DFT results

When K2IF (P4/nmm) is calculated with r²SCAN+rVV10, the electron occupation of the 3p subshell per potassium atom is 6.0, the occupied K 3p band centre relative to the VBM is -11.46 eV, the electron occupation of the 5p subshell per iodine atom is 5.7, the occupied I 5p band centre relative to the VBM is -0.40 eV, the electron occupation of the 2p subshell per fluorine atom is 5.9 and the occupied F 2p band centre relative to the VBM is -1.54 eV.
We ran r²SCAN+rVV10 on monoclinic Hg3GeTe2F6 (C2/m, #12) and found that its electron occupation of the 5s subshell per tellurium atom is 1.9, its occupied Te 5s band centre relative to the VBM is -10.33 eV, its electron occupation of the 5p subshell per tellurium atom is 4.4, its occupied Te 5p band centre relative to the VBM is -1.60 eV, its electron occupation of the 2p subshell per fluorine atom is 5.7 and its occupied F 2p band centre relative to the VBM is -3.09 eV.